Calculated properties

Calculations on orthorhombic NiPtY (Imma) with DFT (r2SCAN) yield a K_0 of 155 GPa.